DFT results

Formula	Space group	Functional	Result
Hf3ZrNi2Ge2Si2	Cm	PBEsol	unit cell volume 314.6 Å³; number of atoms in the cell 20
BaPbTiSnO6	F-43m	PBE	volume of the conventional unit cell 541.1 Å³; number of formula units Z 4
Ca2TiRh3	R-3m	r2SCAN	volume of the unit cell (hexagonal axes, Z = 3) 328.6 Å³; volume per atom 18.26 Å³
ScCo3C	Pm-3m	r2SCAN	unit cell volume 56.30 Å³; number of atoms in the cell 5
Ba2CoIr3O12	C2/m	r2SCAN+U	unit cell volume (Z = 2) 481.3 Å³
LaScMg2	Fm-3m	r2SCAN	unit-cell volume 436.0 Å³; number of atoms in the cell 16
BaSrScSbO6	F-43m	r2SCAN	unit cell volume (Z = 4) 540.6 Å³; volume per atom 13.51 Å³
Fe4Co3Pt	I4/mmm	PBEsol	cell volume V (16 atoms) 186.1 Å³
NbMoAs2	P21/m	PBE	conventional cell volume 138.2 Å³; number of atoms in the cell 8
Sc4RuCo	I422	MACE-MPA-0 (machine-learned potential)	unit cell volume (12 atoms) 227.0 Å³; volume per atom 18.92 Å³
Si3Ge11	R3m	r2SCAN	unit-cell volume (hexagonal axes, 42 atoms) 930.9 Å³
BiMn2InO6	R3	CHGNet 0.3.0 (machine-learned potential)	unit cell volume (hexagonal axes) 377.9 Å³; number of formula units Z 3
Al7O9	P-3	r2SCAN	volume of the unit cell (Z = 2) 302.7 Å³
In2Ga2AsSb3	Cm	PBEsol	cell volume V 478.9 Å³; number of atoms in the cell 16
Ag2PdBr4	P4/mmm	PBEsol	volume of the unit cell 173.8 Å³; number of atoms in the cell 7
ZrTe2Cl2	C2/m	r2SCAN+D3(BJ)	volume of the conventional unit cell (20 atoms) 558.5 Å³
MgGeIn2O5	P3m1	rev-vdW-DF2	volume of the unit cell (9 atoms) 115.6 Å³; volume per atom 12.84 Å³
CsH3F4	R3c	r2SCAN	conventional cell volume (hexagonal axes, 48 atoms) 710.4 Å³
CsCl-type AlRu	-	MACE-MPA-0 (machine-learned potential)	conventional cell volume (2 atoms) 27.25 Å³
Ta2W4Ti	R-3m	r2SCAN+SOC	cell volume (hexagonal axes) 345.4 Å³; number of atoms in the cell 21
Ca2InTaO6	P21/c	PBEsol	unit-cell volume (20 atoms) 247.6 Å³; volume per atom 12.38 Å³
GeTiO4	I41md	SevenNet-0 (machine-learned potential)	unit cell volume 245.9 Å³; number of formula units Z 4
TiRh7	Fm-3m	SevenNet-l3i5 (machine-learned potential)	cell volume V (32 atoms) 457.1 Å³
W4S5Se3	Cm	PBE+D3(BJ)	volume of the conventional unit cell 439.5 Å³; number of formula units Z 2